1. O4SiTi in Cmmm: DFT-PBE unit-cell volume 113.0 Å³, number of atoms in the cell 12
2. CuTeY2 in R3m: DFT-PBEsol volume of the unit cell (hexagonal axes, Z = 3) 308.3 Å³
3. GeTa in F-43m: DFT (LDA) unit-cell volume (Z = 4) 188.5 Å³
4. AlB2-type B2Lu: rev-vdW-DF2 cell volume (Z = 1) 33.00 Å³
5. SrIn in Fdd2: DFT-r2SCAN unit cell volume (64 atoms) 2204 Å³
6. F6GeTl2 in P-3m1: DFT-HSE06 cell volume V 154.2 Å³, number of formula units Z 1
7. CdI2-type S2Si: r²SCAN+rVV10 cell volume V (Z = 1) 54.71 Å³
8. B2CCo2Sc in I4/mmm: DFT-r2SCAN volume of the unit cell (Z = 2) 119.4 Å³
9. O4SiSn in C222_1: optB88-vdW (remark: doubtful: it relaxed to a cell whose proportions differ from the given one's by over 8%) unit cell volume 340.2 Å³, number of formula units Z 4
10. Bi2SZn4 in P4/mmm: DFT-PBEsol conventional cell volume 167.5 Å³, number of formula units Z 1
11. O3SrZr in P6_3/mmc: rigid-ion Morse (force field) conventional cell volume (30 atoms) 454.9 Å³
12. C5Mo2W2Zr in P3m1: SCAN unit-cell volume (Z = 1) 108.2 Å³
13. Cl6HgPdTl2 in C2/m: DFT-PBEsol conventional cell volume (20 atoms) 556.7 Å³
14. CdMg2Se2Te in Cmc2_1: DFT-HSE06 conventional cell volume 701.6 Å³, number of formula units Z 4, volume per atom 29.23 Å³
15. Li2O6TiW in Pmm2: DFT-PBE unit cell volume (Z = 1) 120.8 Å³
16. rock-salt BaO in Fm-3m: DFT (LDA) cell volume (8 atoms) 162.3 Å³
17. Ge2HfZr2 in P4/mbm: DFT-r2SCAN unit cell volume 192.6 Å³, number of formula units Z 2
18. Co2NiPt in P3m1: PET-OMat-S (machine-learned potential) unit-cell volume 49.37 Å³, number of atoms in the cell 4
19. Cl6CsIrRb2 in I4/m: DFT-r2SCAN unit cell volume 651.2 Å³, number of atoms in the cell 20
20. LiO2Sb in P4mm: DFT (LDA) (remark: doubtful: it relaxed to a cell whose proportions differ from the given one's by over 8%) cell volume 53.00 Å³, number of atoms in the cell 4
21. beta′-RuTa: DFT-PBE unit cell volume 31.98 Å³, number of atoms in the cell 2
22. NaTa4Ni20Cu4Te4 in P4/mmm: DFT-r2SCAN unit cell volume 488.7 Å³, number of formula units Z 1
23. Pt2AgAuGa4 in Pm: DFT-PBEsol cell volume (8 atoms) 131.5 Å³
24. CsFe2Li7O6 in C2/m: PBE+U unit cell volume (32 atoms) 430.1 Å³
25. CdHgTe2 in P3m1: Stillinger-Weber (force field) volume of the unit cell (4 atoms) 135.4 Å³
26. Al5Cu2Ir2Ni in Cm: DFT-PBEsol volume of the unit cell (Z = 2) 282.0 Å³
27. Al3NiPd2Rh3Zn3 in Imm2: DFT-HSE06 volume of the unit cell 318.1 Å³, number of formula units Z 2
28. SSeZn2 in P6_3mc: Stillinger-Weber (force field) volume of the conventional unit cell 171.4 Å³, number of atoms in the cell 8
29. CaIn2Ni4Sn in R-3m: DFT-PBEsol unit cell volume (hexagonal axes, 24 atoms) 398.4 Å³
30. CsO2Tl in R-3m: DFT-r2SCAN volume of the conventional unit cell (hexagonal axes) 219.7 Å³, number of formula units Z 3, volume per atom 18.31 Å³
31. HfN4Ti3 in R-3m: DFT-r2SCAN unit cell volume (hexagonal axes) 241.0 Å³, number of formula units Z 3
32. O2Ti in P6_3/mmc: MACE-MPA-0 (machine-learned potential) conventional cell volume 298.7 Å³, number of formula units Z 4, volume per atom 24.89 Å³